r²SCAN run on Zr₃Fe₇Co₂ in R3̄m, no. 166 finished: zirconium 4d occupation number per atom = 3.2, band center ε_4d − EF of occupied Zr states = -2.45 eV, iron 3d occupation number per atom = 6.7, band center ε_3d − EF of occupied Fe states = -2.68 eV, cobalt 3d occupation number per atom = 7.8, band center ε_3d − EF of occupied Co states = -2.67 eV
r²SCAN+rVV10 run on NaCdPSe₄ in I4̄, no. 82 finished: cadmium 4d occupation number per atom = 10, barycentre of the filled part of the Cd 4d band referenced to the valence band edge Ev = -7.76 eV, phosphorus 3p occupation number per atom = 2.9, selenium 4p occupation number per atom = 4.7, barycentre of the filled part of the Se 4p band referenced to the valence band edge Ev = -1.82 eV